Calculated properties

Ga1 Pd1 Ru1 Sc1 in F-43m, (110)-oriented surface, Ga1 Pd1 Ru1 Sc1-terminated, with Ga1 Pd1 Ru1 Sc1 beneath by r²SCAN → outer atoms move out from slab middle (Sc) 0.13 Å, outer atoms move out from slab middle (Ru) -0.15 Å, outer atoms move out from slab middle (Pd) -0.09 Å, outer atoms move out from slab middle (Ga) 0.02 Å
FeAl6 in Cmcm by r²SCAN (remark: metallic, and in good metals electrons carry most of the heat) → electronic thermal conductivity by Wiedemann Franz at 300 K 18 W/(m K), bulk over shear modulus 1.77, longitudinal sound speed 7.68 km/s, transverse sound speed 4.36 km/s, mean sound speed 4.84 km/s, Debye temperature 589 K, minimum lattice thermal conductivity 1.5 W/(m K)
InGaSn2 in P4/mmm by r²SCAN → colour CIELAB (L*) 94, colour CIELAB (a*) 0.00, colour CIELAB (b*) 0.00, colour CIELAB (C*) 0.00
Ir3 Mg3 Si8 in F-43m by r²SCAN → absorption of a small sphere in water (400 to 700 nm) 12 μm²/μm³, absorption of a small sphere in water (700 to 1350 nm) 4.0 μm²/μm³
monoclinic strontium dicarbide by r2SCAN+rVV10 → bulk modulus 50 GPa
V2MoRe in F-43m by PBEsol+SOC → density of states within about 0.2 eV of the Fermi level 0.489 states/eV per atom
Sc6AgZn5 in Cmmm by r²SCAN → absorption of a small sphere in water (400 to 700 nm) 19 μm²/μm³, absorption of a small sphere in water (700 to 1350 nm) 8.5 μm²/μm³
Ca1 Cr1 Nb1 O6 Sr1 in Pc, (010)-oriented surface by PBEsol → surface energy 1.41 J/m²